{"compound": "rhombohedral Mo₂N (dimolybdenum nitride)", "space_group": "No. 166", "method": "HSE", "volume of the unit cell (hexagonal axes, 9 atoms) [Å³]": 105.4}
{"compound": "tetragonal Li₂FeNiO₄", "space_group": "No. 119", "method": "GGA-PBEsol", "unit cell volume [Å³]": 130.3, "number of formula units Z": 2}
{"compound": "HfPdIn", "space_group": "Cmcm", "method": "GGA-PBEsol", "volume of the unit cell (Z = 4) [Å³]": 223.2}
{"compound": "trigonal Nb₅Mo₄", "space_group": "No. 164", "method": "GGA-PBEsol", "cell volume [Å³]": 147.7, "number of formula units Z": 1}
{"compound": "TiCoNiAl", "space_group": "Pmmm", "method": "GGA-PBEsol", "volume of the unit cell [Å³]": 48.66, "number of formula units Z": 1}
{"compound": "spinel cadmium aluminum oxide", "method": "LDA", "cell volume [Å³]": 575.1, "number of atoms in the cell": 56}
{"compound": "orthorhombic Nb₅Pd", "space_group": "No. 65", "method": "MACE-MPA-0 (machine-learned potential)", "cell volume V (Z = 2) [Å³]": 211.8, "volume per atom [Å³]": 17.65}
{"compound": "hexagonal Ba₂SrI₆", "space_group": "No. 189", "method": "r²SCAN", "unit cell volume [Å³]": 368.8, "number of atoms in the cell": 9}